First-principles data

tetragonal Be₂PoTe (P4̄m2, no. 115); HSE06+D3; calculated least direct gap 2.22 eV; calculated band gap with spin-orbit coupling 1.26 eV; density 6.58 g/cm³
monoclinic MgSbO₂Cl (P2₁/m, no. 11); r2SCAN+rVV10; electron mass (along b) 0.55 m_e; electron mass (at 21° from a) 0.94 m_e; electron mass (at 11° from [101]) 1.7 m_e
trigonal indium chromium vanadium fluoride InCrVF₆ (P312, no. 149); r2SCAN+U; mean Bader charge (In) 1.00 e; mean Bader charge (Cr) 2.03 e; mean Bader charge (V) 1.63 e; mean Bader charge (F) -0.78 e
cubic C (Fd3̄m, no. 227), hydrogen interstitial neighboring a phosphorus substitutional; HSE06 (remark: P_C–H_i(+2) is lower with its parts further apart); binding energy (positive if they attract) (P_C(+1) + H_i(+1) → P_C–H_i(+2)) -1.16 eV